First-principles data

## YRh2Ga [P4/mmm]
DFT (r2SCAN) results
principal component of the electric field gradient at the yttrium site: 2.81 ×10²¹ V/m²
η of the EFG at Y: 0.00
principal component of the electric field gradient at the rhodium site: -6.85 ×10²¹ V/m²
η of the EFG at Rh: 0.34
principal component of the electric field gradient at the gallium site: 2.77 ×10²¹ V/m²
η of the EFG at Ga: 0.00

## K2UZr2Te6 [C2/m]
r2SCAN+rVV10 results
principal component of the electric field gradient at the potassium site: -1.05 ×10²¹ V/m²
η of the EFG at K: 0.24
K quadrupolar coupling constant CQ (absolute value): 1.53 MHz
highest zero-field quadrupole resonance frequency of the K nuclei: 0.772 MHz
principal component of the electric field gradient at the zirconium site: -2.59 ×10²¹ V/m²
η of the EFG at Zr: 0.00

## Mg3IrPd2Ga3 [P-62m]
DFT (r2SCAN) results
principal component of the electric field gradient at the magnesium site: 0.59 ×10²¹ V/m²
η of the EFG at Mg: 0.97
Mg quadrupolar coupling constant CQ (absolute value): 2.84 MHz
highest zero-field quadrupole resonance frequency of the Mg nuclei: 0.753 MHz
principal component of the electric field gradient at the gallium site: -7.26 ×10²¹ V/m²
η of the EFG at Ga: 0.29

## Zr4BiAs2P [P-6m2]
DFT (r2SCAN) results
principal component of the electric field gradient at the bismuth site: -10.8 ×10²¹ V/m²
η of the EFG at Bi: 0.00
Bi quadrupolar coupling constant CQ (absolute value): 110 MHz
highest zero-field quadrupole resonance frequency of the Bi nuclei: 18.4 MHz
principal component of the electric field gradient at the arsenic site: 1.92 ×10²¹ V/m²
η of the EFG at As: 0.00